Simulation summary

At the HSE06 with spin–orbit coupling level, orthorhombic Sr2MgAsP [Cmc21] shows a ratio of a-axis electrical conductivity to relaxation time at 900 K without doping of 0.00017 ×10¹⁸ per Ω m s, a relaxation-time-normalized electrical conductivity of the undoped crystal parallel to the b axis at 900 K of 3.1e-05 ×10¹⁸ per Ω m s and an intrinsic electrical conductivity in the c direction divided by the relaxation time at 900 K of 5.4e-05 ×10¹⁸ per Ω m s.
At the r2SCAN with spin–orbit coupling level, orthorhombic Ba2MgP2 [Ibam] (remark: The undoped crystal's own electrons and holes change the coefficient by 10 μV/K or more up to 10¹⁸ per cm³ at 900 K, and the second set's often at heavier doping and lower temperature too. Those values hang on the gap, and on giving electrons and holes the same relaxation time. r2SCAN usually makes a gap too narrow. HSE06 gives these bands a gap of 1.27 eV) shows an intrinsic σ/τ at 600 K of 0.00049 ×10¹⁸ per Ω m s and an intrinsic σ/τ at 900 K of 0.020 ×10¹⁸ per Ω m s.